Computed values

compound, space group, method, result
Ca8Pt2Cu, Cm, DFT-r2SCAN, average Bader volume per Ca atom 20.6 Å3; average Bader volume per Pt atom 59.1 Å3; average Bader volume per Cu atom 53.3 Å3
FeCo2Ge2, Pmma, DFT-r2SCAN, average Bader volume per Fe atom 11.4 Å3; average Bader volume per Co atom 11.1 Å3; average Bader volume per Ge atom 14.9 Å3
CaMn2SbO4, "C2/c, monoclinic", r2SCAN+U, average Bader volume per Ca atom 11.5 Å3; average Bader volume per Mn atom 10.7 Å3; average Bader volume per Sb atom 20.0 Å3; average Bader volume per O atom 13.6 Å3
SrTiPd6, "P4/mmm, tetragonal", DFT-r2SCAN, average Bader volume per Sr atom 15.1 Å3; average Bader volume per Ti atom 9.7 Å3; average Bader volume per Pd atom 18.1 Å3